Formula; Symmetry; Theory; Result
C1 Hf4 N1 Sn2; P-3m1; WC; "conventional cell volume 134.2 Å³; number of atoms in the cell 8"
BN (boron nitride); F-43m; r2SCANh; "volume of the conventional unit cell 46.72 Å³; number of formula units Z 4"
C1 Hf1 N1 W1; P3m1; MACE-MPA-0 (machine-learned potential); unit-cell volume (8 atoms) 92.52 Å³
Ag2ClBr; P3m1; SevenNet-l3i5 (machine-learned potential); "volume of the conventional unit cell (4 atoms) 118.7 Å³; volume per atom 29.67 Å³"
Sc2 Se2 Te1; Immm; SCAN+rVV10; "cell volume 267.4 Å³; number of atoms in the cell 10"
Ge1 Mg1 O7 Si2; C2; DFT (PBE); "unit-cell volume 233.5 Å³; number of atoms in the cell 22"
BaCaAs2; P-6m2; BEEF-vdW; "conventional cell volume 129.4 Å³; number of atoms in the cell 4"
La3PbC; Pm-3m; PET-MAD-S 1.6 (machine-learned potential); unit cell volume (5 atoms) 140.8 Å³
Ge3 Ni1 Sr1; I4mm; DFT (PBEsol); "unit cell volume 186.3 Å³; number of formula units Z 2"
Nb2 Ru1; P-3m1; optB88-vdW; "cell volume (6 atoms) 99.45 Å³; volume per atom 16.58 Å³"
La2Mn2N5; I4/mmm; r2SCAN meta-GGA; cell volume V (18 atoms) 228.2 Å³
F36 Mg1 Pt6 Sr4 Zn1; P1; r2SCAN0; "unit-cell volume 697.9 Å³; number of atoms in the cell 48"